DFT results

crystal, space group, system, functional, remark, result
monoclinic Cu2CdSiSe3S, "Cm, #8", indium substituting for cadmium, r²SCAN with HSE06 band edges, -, number of unpaired electrons (q = +1) 0.00; number of unpaired electrons (q = 0) 1; number of unpaired electrons (q = -1) 0.00
monoclinic Zn2MoO4(TeO3), "P21, #4", "tellurium-on-zinc antisite defect, site 2a at 0.02 0 0.26", r²SCAN with HSE06 band edges, further charges may be stable, number of unpaired electrons (q = +4) 0.00; number of unpaired electrons (q = +2) 0.00; number of unpaired electrons (q = 0) 0.00; number of unpaired electrons (q = -1) 1; number of unpaired electrons (q = -2) 0.00
hexagonal perovskite Ba5Ta4O15, -, "tungsten substituting for tantalum, site 2c at 0 0 0.31", r²SCAN with HSE06 band edges, further charges may be stable, number of unpaired electrons (q = +1) 0.00; number of unpaired electrons (q = 0) 1
orthorhombic Sr3AlP3, "Cmce, #64", iron substituting for aluminum, r²SCAN+rVV10 with HSE06 band edges, -, number of unpaired electrons (q = +2) 3; number of unpaired electrons (q = +1) 4; number of unpaired electrons (q = 0) 5; number of unpaired electrons (q = -1) 4